First-principles data

| crystal | space group | system | theory | remark | result |
|---|---|---|---|---|---|
| BiAlO3 (11-20) grown on hexagonal MoS2 (0001) | - | - | r2SCAN+rVV10 | - | interfacial work of separation 0.33 J/m²; minimum interfacial distance 2.82 Å |
| Sc4In2O9(0001) surface | P-3c1 | - | r²SCAN | - | γ_surf 1.54 J/m² |
| Hf2CuSi | P21/m | - | r²SCAN | - | ρλ along the worst axis 23.1 ×10⁻¹⁶ Ω m² |
| BaSnF6 | Fm-3m | +1.6% biaxial strain in the (001) plane, other dimensions held | r²SCAN | without LO-TO splitting | top zone-centre optical mode 585 cm⁻¹ |
| ScGeTe4 | Cmc21 | - | r2SCAN+rVV10 | - | shear elastic modulus 15 GPa; Young's modulus 38 GPa |
| Li6CuB4O10 | P1 | - | r²SCAN | - | electron effective mass mn* (density of states) 12 m_e; NC (300 K) 1.1e+21 cm⁻³; energy offset of the next same-spin conduction band 2.78 eV; energy of the opposite-spin conduction band minimum above the CBM 2.78 eV; hole effective mass mp* 12 m_e; valence-band density-of-states effective mass 14 m_e |
| Zr4N3 | C2/m | - | r²SCAN | - | heat of formation -1.66 eV atom⁻¹ |
| Ba3InSe4Cl | I4/mcm | - | r2SCAN+rVV10 | - | Vzz(In) -4.13 ×10²¹ V/m²; asymmetry parameter η of the In EFG tensor 0.00; magnitude of e²qQ/h at the In site 77.1 MHz; highest In NQR frequency 12.9 MHz; Vzz(Se) 16.8 ×10²¹ V/m²; asymmetry parameter η of the Se EFG tensor 0.06 |
| Ca3Cu4Sb4 | P-3m1 | - | r²SCAN | - | L* (CIELAB colour) 73; CIELAB red-green coordinate a* -5; CIELAB b* 5; chroma in the CIE L*a*b* colour space 7 |
| CeCu6O8Br | Fm-3m | - | r²SCAN | - | nearest-neighbour Cu–O distance 1.93 Å; nearest-neighbour Ce–O distance 2.33 Å; nearest-neighbour Cu–Br distance 3.28 Å |
| MgSb2(100) surface | I4122 | - | r2SCAN+rVV10 | may be polar | γ_surf 0.64 J/m² |
| Mg3AsN | Pnma | - | r²SCAN | - | magnetic moment 0.00 μB/atom |
| CaAgAl4 | Cmcm | - | r²SCAN | - | ρλ along the worst axis 34.5 ×10⁻¹⁶ Ω m² |
| Pd2Si | P-62m | - | r2SCAN + SOC | The undoped crystal's own electrons and holes change the coefficient by 10 μV/K or more up to 10²¹ per cm³ at 300 K, up to 10²¹ at 600 K and up to 10²¹ at 900 K, and the second set's often at heavier doping and lower temperature too. Those values hang on the overlap, and on giving electrons and holes the same relaxation time. HSE06 gives these bands no gap | intrinsic thermopower at room temperature with a scattering rate proportional to the density of states -1 uV/K; intrinsic thermopower at 600 K with a scattering rate proportional to the density of states -2 uV/K; intrinsic thermopower at 900 K with a scattering rate proportional to the density of states -6 uV/K |
| YAuSTe | R-3m | - | optB88-vdW | doubtful: the gap is so narrow that the bands may be crossed or inverted | calculated bandgap energy 0.04 eV |
| Zr5CoSb3 | P63/mcm | - | r²SCAN | - | maximum atomic magnetic moment μ_max 1.39 Bohr magnetons; μ_0M_s 0.00 T; magnitude of the spin polarisation of the Fermi-level density of states 0.00 %; energy gain of the FM state over the most stable alternative spin configuration -5 meV per magnetic atom |
| spinel Sn3N4 | Fd-3m | interstitial N, in equilibrium with the phases into which the crystal would decompose | r2SCAN with HSE06 band edges | further charges may be stable | defect formation energy ΔHD,q (q = +1, EF = EV) 2.24 eV |
| Hf2GaSb3 | P-4m2 | (100) surface, ending in half a plane of HfSb2 over HfGaSb | r²SCAN | - | work function 4.37 eV |
| Ti2SnN | Pmmn | - | r²SCAN | - | calculated density 6.27 g/cm3; atomization energy per atom 5.42 eV atom⁻¹; total DOS at the Fermi energy 0.55 per eV per atom |
| NbCo2Cu | P4/mmm | in the NbRh2Cu lattice | SevenNet-0 (machine-learned potential) | - | frequency of the lowest Γ-point optical mode (negative values denote imaginary frequencies) -40.91 cm⁻¹ |
| Y2NiRh3 | R-3m | - | r²SCAN | - | mean net atomic charge of Y from Bader analysis 1.62 e; mean net atomic charge of Ni from Bader analysis -0.36 e; mean net atomic charge of Rh from Bader analysis -0.96 e |
| LaGa2 deposited on β-Ga2O3 (-201) | - | - | r²SCAN | - | interface energy -1.37 J/m² |
| CsRaSiO3(OH) | P21 | - | r²SCAN | - | nearest-neighbour H–O distance 0.99 Å; nearest-neighbour Si–O distance 1.62 Å; nearest-neighbour Ra–O distance 2.69 Å; nearest-neighbour Cs–O distance 2.94 Å |
| CdZnGe2As4 | I-4 | - | r²SCAN | - | heat of formation -0.18 eV atom⁻¹ |